{"compound": "tetragonal SiTe₂", "space_group": "No. 122", "system": "+1.6% strain applied along the [001] axis", "method": "DFT (PBEsol)", "minimum optical phonon frequency ω_min at the Γ point (imaginary modes negative) [cm⁻¹]": 40.25, "orientation-averaged phonon thermal conductivity at room temperature [W/m·K]": 1.503, "lattice thermal conductivity perpendicular to the c axis at room temperature [W/m·K]": 1.289, "c-axis lattice thermal conductivity at room temperature [W/m·K]": 1.930, "isotropic average of the lattice thermal conductivity tensor at room temperature in the absence of isotopic disorder [W/m·K]": 1.536}
{"compound": "tetragonal FeRhNi", "space_group": "No. 107", "method": "SevenNet-l3i5 (machine-learned potential)", "remark": "doubtful: it relaxed to a cell whose proportions differ from the given one's by over 8%", "minimum optical phonon frequency ω_min at the Γ point (imaginary modes negative) [cm⁻¹]": 126.4}
{"compound": "tetragonal Y₃Zn₂In", "space_group": "No. 123", "method": "SevenNet-0 (machine-learned potential)", "minimum optical phonon frequency ω_min at the Γ point (imaginary modes negative) [cm⁻¹]": 54.18}
{"compound": "cubic LiAu₂Si", "space_group": "No. 225", "method": "DFT (r2SCAN)", "minimum optical phonon frequency ω_min at the Γ point (imaginary modes negative) [cm⁻¹]": 70.70}
{"compound": "InSbV2O8", "space_group": "P2", "method": "PET-MAD-S 1.6 (machine-learned potential)", "minimum optical phonon frequency ω_min at the Γ point (imaginary modes negative) [cm⁻¹]": 32.98}
{"compound": "hexagonal MgZnGa", "space_group": "No. 194", "method": "DFT (PBEsol)", "minimum optical phonon frequency ω_min at the Γ point (imaginary modes negative) [cm⁻¹]": -26.44}
{"compound": "tetragonal AgCu₂Zn₄", "space_group": "No. 139", "method": "PET-OMAD-S (machine-learned potential)", "minimum optical phonon frequency ω_min at the Γ point (imaginary modes negative) [cm⁻¹]": 52.18}
{"compound": "orthorhombic LaTaO₄", "method": "DFT (PBEsol)", "minimum optical phonon frequency ω_min at the Γ point (imaginary modes negative) [cm⁻¹]": 55.46}